Calculated properties

1. rhombohedral ScNb2Fe9 (R-3m, #166): r²SCAN nearest-neighbour Fe–Fe distance 2.40 Å, shortest Nb–Fe bond length 2.80 Å, shortest Sc–Fe bond length 2.82 Å
2. BaRh2(SeO3)4 (P2/c): r²SCAN shortest Se–O bond length 1.70 Å, shortest Rh–O bond length 2.02 Å, shortest Ba–O bond length 2.74 Å